Calculations on K2S (space group Fm-3m) with revPBE yield a heat of formation of -1.0 eV/atom. In experiments on K2S (Fm-3m), the formation enthalpy is -380.7 kJ/mol (298 K).

With PET-MAD-S 1.6 (machine-learned potential), we obtain for InScAl₆N₈ (space group #156) a heat of formation of -1.4 eV/atom.

Calculations on V2Pt (space group Fmmm) with PET-OMat-S (machine-learned potential) yield a heat of formation of -0.3 eV/atom.

With r2SCAN+rVV10, we obtain for Sr₈AsP₃Br₄ (space group #166) a heat of formation of -1.8 eV/atom.

Calculations on Ti3AuAl2 (space group Cmmm) with PET-MAD-S 1.6 (machine-learned potential) yield a heat of formation of -0.5 eV/atom.

With r2SCAN+rVV10, we obtain for AgN₂Br (space group #38) a heat of formation of -0.1 eV/atom.

Calculations on MnVO₄ (space group #74) with r2SCAN+U yield a heat of formation of -2.2 eV/atom.

With r2SCAN+rVV10, we obtain for Hf2PNS (space group P21/m) a heat of formation of -1.7 eV/atom.

With DFT (r2SCAN), we obtain for a disordered solid solution of SrAgₓCu₁₋ₓSF (x = 0.5) (space group #129) (remark: The cell didn't keep the structure that is given, since its atoms moved up to 1.3 Å from their sites and the atoms of one kind of site moved 0.43 Å together, so its values are those of a distorted form) a heat of formation of -2.3 eV/atom.

With DFT (r2SCAN), we obtain for La₂Ni₄CuGe₃ (space group #115) a heat of formation of -0.6 eV/atom.

Calculations on In4PAs3 (space group P3m1) with hybrid DFT (HSE06) (remark: doubtful: it includes the strain energy of another functional's geometry) yield a heat of formation of -0.3 eV/atom.

Calculations on Tl₂TeI₆ (space group #14) with HSEsol yield a heat of formation of -0.4 eV/atom.